Calculated properties

Crystal & Space group & System & Theory & Remark & Result \\
\hline
Ge1 P2 S6 & R3, no. 146 & hole transport & r2SCAN with spin–orbit coupling & The undoped crystal's own electrons and holes change the coefficient by 10 μV/K or more up to 10¹⁸ per cm³ at 900 K, and the second set's often at heavier doping and lower temperature too. Those values hang on the gap, and on giving electrons and holes the same relaxation time. r2SCAN usually makes a gap too narrow. HSE06 gives these bands a gap of 1.79 eV & 900 K Seebeck coefficient when doped to 1e+18 carriers per cubic centimeter 570 μV K⁻¹; 900 K Seebeck coefficient when doped to 1e+19 carriers per cubic centimeter 620 μV K⁻¹; 900 K Seebeck coefficient when doped to 1e+20 carriers per cubic centimeter 426 μV K⁻¹; 900 K Seebeck coefficient when doped to 1e+21 carriers per cubic centimeter 226 μV K⁻¹ \\
C14H8O2N2Br2 & P-1 & - & r2SCAN+rVV10 & - & electron density-of-states effective mass 4.3 m₀; electron effective density of states (Nc) at 300 K 2.2e+20 per cm³; gap to the next-higher conduction band 1.72 eV; hole effective mass m$_{p}$* 1.3 m₀; density-of-states mass m$_{d}$* for holes 1.5 m₀; effective DOS N$_{v}$ (T = 300 K) 4.6e+19 per cm³ \\
Co3 Zr7 & P6$_{3}$mc, no. 186 & - & r2SCAN meta-GGA & - & plasma energy 1.69 eV; r.m.s. Fermi speed 1.54 ×10⁵ m/s; figure of merit ρ$_{0λ}$ 28.5 ×10⁻¹⁶ Ω m²; lowest plasma frequency ω$_{p}$ 1.63 eV; ω$_{p}$,max 1.72 eV; resistivity–mean free path product along the best axis 25.7 ×10⁻¹⁶ Ω m² \\
Dy5Ni2Sb & I4/mcm & - & r2SCAN meta-GGA & - & plasma energy ħω_p 2.1 eV; root-mean-square Fermi velocity 0.23 ×10⁶ m/s; ħω_ln 6.2 meV; Allen–Dynes root-mean-square phonon frequency ω$_{2}$ 8.9 meV; λ⟨ω²⟩ 57 meV²; phonon energy at 50% of the integrated e-ph coupling strength λ 6.2 meV \\
Ga1 Sc1 Y2 & P4/mmm, no. 123 & - & r2SCAN meta-GGA & - & bandwidth of spin-wave excitations 453 meV \\
Cu1 P2 Se1 & Pbca, no. 61 & H interstitial defect (H$_\text{i}$) & HSE06 hybrid DFT & - & (+/-) thermodynamic transition level above the valence band edge 0.68 eV; (+/-) thermodynamic transition level below the conduction band edge 0.78 eV \\
4H-SiC & - & As-for-C substitution (As$_\text{C}$), site 2b at 1/3 2/3 0.44, in the growth that favours it most & r2SCAN with HSE06 band edges & further charges may be stable & formation energy (E$_{F}$ = E$_{g}$/2) 2.84 eV \\
Rh2 Ti3 V1 & Cmmm, no. 65 & - & r2SCAN meta-GGA & - & formation energy from the elements -0.62 eV per atom \\
Bi2 Eu1 S4 & Pnma, no. 62 & - & r2SCAN meta-GGA & - & rms displacement of S along the a axis at 298 K 0.113 angstrom; square root of the b-axis mean-square displacement of S at 298 K 0.106 angstrom; square root of the c-axis mean-square displacement (MSD) of S at 298 K 0.110 angstrom \\
Ag1 As2 Ga3 Se2 & P$\bar{4}$m2, no. 115 & - & r2SCAN0 & - & theoretical smallest direct gap 1.812 eV \\
Al8 La3 Pd3 & C2/m, no. 12 & - & r2SCAN meta-GGA & - & bulk modulus B$_{0}$ 90 GPa \\
Ba4 P1 Pt1 & P2/m, no. 10 & +1% biaxial strain in the (010) plane & r2SCAN meta-GGA & - & wavenumber of the lowest-lying optical phonon at the Brillouin zone centre (negative if imaginary) 45.68 cm-1 \\